Sc₇C₂Cl₁₀ (C2/m); r²SCAN; net magnetic moment per formula unit 0.00 μB
Co₂MnNiB₂ (Fmm2); PBEsol (remark: another spin order may be lower); net magnetic moment per formula unit 4.63 μB
ScFe₂GeC (Cmcm); r²SCAN; net magnetic moment per formula unit 0.00 μB
Mg₁₂Mn₂GeO₁₆ (I4/mmm); r2SCAN+U; net magnetic moment per formula unit 0.00 μB
BaSi₃P₂Se₄ (C2); r²SCAN; net magnetic moment per formula unit 0.00 μB
Ni2Cu2N (P4/mmm); LDA; net magnetic moment per formula unit 0.12 μB
Sc₂Ta₂N (P4/nmm); r²SCAN (remark: the magnetic order is undecided); net magnetic moment per formula unit 0.48 μB
lithium nickel dioxide (I4₁/amd); r2SCAN+U; net magnetic moment per formula unit 0.00 μB